First-principles data

CuInSe$_2$ in #46, Ima2 configuration; hybrid DFT (HSE06) (remark: doubtful: it includes the strain energy of another functional's geometry); formation energy from the elements -0.56 eV/atom; vs expt.: CuInSe2 (I-42d): formation enthalpy = -200 kJ/mol
amorphous arsenic-antimony-selenium (18 at.% As, 27 at.% Sb and 55 at.% Se); r2SCAN+rVV10 (remark: a learned potential made the glass); specific heat capacity in the harmonic approximation at 500 K 0.274 J/g·K; specific heat capacity in the harmonic approximation at 600 K 0.275 J/g·K
Tl$_2$BaMo$_2$O$_8$ in #166; DFT (r2SCAN); density-of-states mass of conduction electrons 7.6 m_e; effective density of states in the conduction band at 300 K 5.3e+20 cm⁻³; energy separation to the next conduction band 0.00 eV; effective mass (holes) 1.3 m_e; valence-band density-of-states effective mass 2.6 m_e; effective DOS N$_v$ (T = 300 K) 1e+20 cm⁻³
ZrSn2S4Se2 in P3m1, +3% uniaxial strain along [11-20]; r2SCAN+D3(BJ); cell volume per atom 24.2 Å³/atom
AuSi in C2/m; DFT (r2SCAN); DOS at E$_F$ with SOC 0.08 per eV per atom
Na$_4$InIr$_3$S$_8$ in #166; DFT (r2SCAN); E_above_hull 28 meV per atom; E$_{coh}$ 4.13 eV/atom; mass density 5.82 g/cm^3; heat of formation with spin-orbit effects included -0.899 eV/atom
ScRh contact to InGaP$_2$(110); DFT (r2SCAN); interfacial energy γ 0.14 J m⁻²
In$_2$PSb(010) surface in #8, t$_{film}$ = 6.6 Å; hybrid DFT (HSE06); average nearest-neighbor distance 2.614 Å; film thickness measured between the outermost atomic centers 5.133 Å; smallest interatomic separation 2.511 Å
Ca$_3$Ga$_2$Sn$_4$ in #12; DFT (r2SCAN); cell volume per atom 27.0 Å³/atom
Ru$_2$Co$_3$Cu$_5$ in #187, Cu-site Ag (site 1 of 3), 6.67% Ag substitution; TM; DOS within ~0.4 eV of E$_F$ 0.743 states/eV per atom; DOS spin polarization near E$_F$ -11.08 %; total spin moment per cell 12.42 μ_B; largest single-site spin moment (m$_{max}$) 1.492 μ_B
C$_{12}$H$_9$Br$_3$N$_2$Zn in #2; r2SCAN+rVV10; E_above_hull 248 meV per atom; E$_{coh}$ 4.89 eV/atom; mass density 2.37 g/cm^3
BaAg$_3$Sn in #107; DFT (r2SCAN); average QTAIM atomic volume of Ba 28.2 Å³; average QTAIM atomic volume of Ag 24.7 Å³; average QTAIM atomic volume of Sn 28.4 Å³
sulvanite-type Cu$_3$TaTe$_4$; r2SCAN + SOC; spin-orbit split-off energy 0.26 eV; SOC-induced valence-band spin splitting 1 meV; conduction-band spin splitting 50 meV; linear spin-splitting coefficient of the conduction band 0.50 eV Å
Ca$_3$YAu$_4$ in #229, neutral Au on the Ca site, 32-atom supercell, referenced to the pure elements; MACE-MPA-0 (machine-learned potential); energy of formation 1.02 eV
Au$_2$Sn in #62; DFT (r2SCAN); Drude plasma frequency 6.16 eV; r.m.s. Fermi speed 9.17 ×10⁵ m/s; figure of merit ρ$_{0λ}$ 12.7 ×10⁻¹⁶ Ω m²; ω$_p$,min 6.01 eV; maximum plasma frequency 6.29 eV; resistivity–mean free path product along the best axis 12.4 ×10⁻¹⁶ Ω m²
ZnGeP$_2$(110) grown on ZnSiAs$_2$(110); hybrid DFT (HSE06) (remark: not checked against measurements); VBO (ZnGeP$_2$ relative to ZnSiAs$_2$) -0.24 eV; CBO (ZnGeP$_2$ relative to ZnSiAs$_2$) -0.07 eV
ZnSiO$_2$ in #187; DFT (r2SCAN); cell volume per atom 17.1 Å³/atom
Cs2LiAlAs2 in Ibam; r2SCAN+rVV10; E_above_hull 0.0 meV per atom; E$_{coh}$ 2.98 eV/atom; mass density 4.37 g/cm^3
YGe64 in P-43m; DFT (r2SCAN); cell volume per atom 23.1 Å³/atom
Fe$_3$Al$_2$Pb in #187; DFT (r2SCAN); frequency of the lowest Γ-point optical mode (negative values denote imaginary frequencies) 104.6 cm^-1
W$_3$As$_4$ in #12; DFT (r2SCAN); average QTAIM atomic volume of W 15.3 Å³; average QTAIM atomic volume of As 19.2 Å³
Pb$_3$GeO$_5$ in #4, Ge monovacancy, at the defect's most favorable μ limit; r2SCAN with HSE06 band edges; E$_{form}$ (E$_F$ at midgap) 3.23 eV
Sr$_2$CaRuO$_6$ in #87, -0.8% (001) biaxial strain; DFT (r2SCAN); DOS within ~0.2 eV of E$_F$ 0.283 states/eV per atom; DOS spin polarization near E$_F$ 99.99 %; largest single-site spin moment (m$_{max}$) 1.197 μ_B; elastic strain energy 1.026 meV per atom; mean in-plane stress (negative in compression) -1.698 GPa
LiTlZn$_{14}$Ti$_{16}$O$_{48}$ in #146; HSEsol; cell volume per atom 10.0 Å³/atom
In$_2$TaBr$_8$ in #2; r2SCAN+rVV10; E_above_hull 80 meV per atom; E$_{coh}$ 3.24 eV/atom; mass density 4.90 g/cm^3; heat of formation with spin-orbit effects included -0.920 eV/atom
ZnRh$_2$Se$_4$ in #227; hybrid DFT (HSE06); calculated minimum direct energy gap 1.53 eV
InSbTe3 in R3m, carriers: holes; HSE06 without spin-orbit coupling, averaged at 300 K, over all directions; HSE06 mean hole effective mass without spin-orbit coupling 0.39 m_e
Bi$_2$InO$_4$Cl in #123; hybrid DFT (HSE06); calculated minimum direct energy gap 3.06 eV; bandgap calculated with spin–orbit coupling (SOC) 2.35 eV; calculated lowest direct bandgap including spin-orbit interaction 2.85 eV
Pd$_5$Al in #62; DFT (r2SCAN); calculated bandgap 0.00 eV
La3Au4Ga4 in Immm; DFT (r2SCAN); interband ε$_2$ at 0.5 eV 66; interband ε$_2$ at 0.75 eV 44; interband ε$_2$ at 1 eV 36; interband ε$_2$ at 1.25 eV 25; interband ε$_2$ at 1.5 eV 19; interband ε$_2$ at 2 eV 13
CrSn in #198; PBEsol+DMFT (remark: not the ground state); maximum dynamically screened moment of a d shell in the paramagnetic state 2.522 μ_B; largest instantaneous d-shell moment m$_{inst}$ 3.097 μ_B
Ca4BiNSe in Cmcm; r2SCAN shifted to the HSE06 gap + SOC; calculated absorption onset relative to the band gap 0.43 eV; direct absorption edge (α = 10 μm⁻¹) 2.39 eV; optical absorption coefficient for vertical transitions at a wavelength of 589 nm 6.4 per μm; photovoltaic efficiency limit of a 0.5 μm film from direct optical transitions 19.9 %